r2SCAN meta-GGA gives Na2Ca2Br3Cl3 (P1) a total magnetic moment of 0.00 μB/formula unit. r2SCAN meta-GGA predicts that AcAlSi₂ (No. 164) has a net magnetic moment of 0.00 μB per formula unit. r2SCANh gives Ag₂CdGeS₄ (No. 33) a magnetic moment of 0.00 μB/formula unit. r2SCAN meta-GGA gives ZnIn₂SnN₄ (No. 121) a total magnetic moment of 0.00 μB/formula unit. r2SCAN meta-GGA predicts that Ba2SrPd (Immm) has a magnetic moment of 0.00 μB per formula unit. HSE06 hybrid DFT predicts that FeAgO4 (I-4) (remark: another spin order may be lower) has a total spin moment of 1.00 μB per formula unit. PBE+D3 gives TiAs₂S₂ (No. 166) a magnetic moment of 0.00 μB/formula unit. DFT (PBE) predicts that EuAgP (P63/mmc) has a magnetic moment of 7.00 μB per formula unit. r2SCAN meta-GGA gives V₂SbO₆ (No. 136) a net magnetic moment of 3.00 μB/formula unit. r2SCAN meta-GGA gives La₂PdInO₆ (No. 14) a net moment of 0.00 μB/formula unit. BEEF-vdW gives DyAgSn (No. 186) (remark: other calculations of this phase find no net moment) a net moment per formula unit of 4.75 μB. HSE06 hybrid DFT gives H-LaBO₃ a net magnetic moment of 0.00 μB/formula unit.